Simulation summary

Ba3Si6N2O12 (space group P-3); GGA-PBEsol; ΔH_f: -2.80 eV per atom